monoclinic PdSnSe₄ in No. 12 was studied in HSE06 + SOC, where its zero-doping Seebeck coefficient at room temperature in the third most conductive principal direction equals 267 μV/K, its zero-doping Seebeck coefficient at 600 K in the third most conductive principal direction equals 94 μV/K and its zero-doping Seebeck coefficient at 900 K in the third most conductive principal direction equals 38 μV/K.
Within HSE06 + SOC, NiAs-type MgTe is found to have an intrinsic S_aa(600 K) of -705 μV/K, an intrinsic S_aa(900 K) of -433 μV/K, a Seebeck coefficient S_c of the undoped material at 600 K of -256 μV/K and a Seebeck coefficient S_c of the undoped material at 900 K of -280 μV/K.
monoclinic SiAs in No. 12 was studied in r2SCAN + SOC (remark: The undoped crystal's own electrons and holes change the coefficient by 10 μV/K or more up to 10¹⁸ per cm³ at 900 K, and the second set's often at heavier doping and lower temperature too. Those values hang on the gap, and on giving electrons and holes the same relaxation time. r2SCAN usually makes a gap too narrow. HSE06 gives these bands a gap of 1.52 eV), where its thermoelectric power of the undoped crystal along its lowest-resistivity direction at 900 K equals 210 μV/K, its thermopower S at 600 K (undoped, direction of second-highest electrical conductivity) equals -441 μV/K, its thermopower S at 900 K (undoped, direction of second-highest electrical conductivity) equals -359 μV/K, its zero-doping Seebeck coefficient at 600 K in the third most conductive principal direction equals -928 μV/K and its zero-doping Seebeck coefficient at 900 K in the third most conductive principal direction equals -728 μV/K.
Within HSE06 + SOC, cubic CuCo₄GaS₈ in No. 216 is found to have an intrinsic S at 900 K of -329 μV/K.